DFT results

formula	space group	functional	remark	magnetic moment [μB per formula unit]
NaScCl4	Pbcn	r2SCAN+rVV10	-	0.00
La12Ru2Ag5	Immm	DFT (r2SCAN)	-	0.00
YFeSi	P4/nmm	DFT (r2SCAN)	-	2.99
NaAgMgZnGa2S6	C2	hybrid DFT (HSE06)	-	0.00
ZnCo4Fe	C2/m	DFT-PBEsol	another spin order may be lower	8.27
Mg2Ca6O	Fm-3m	r2SCAN+rVV10	-	0.00
IrBa3NaO6	R-3c	DFT (r2SCAN)	-	0.00
InCrAg2O4	C2/m	DFT-PBEsol	not the ground state	0.00
PbMo2O6	P4/mmm	DFT-PBEsol	-	0.00
Ni2FeTe4	C2/m	rMS-RPBEl	-	0.91
yttrium trifluoride	Pm-3m	DFT (r2SCAN)	-	0.00
NiPtFe4	Cmmm	DFT (LDA)	another spin order may be lower	10.37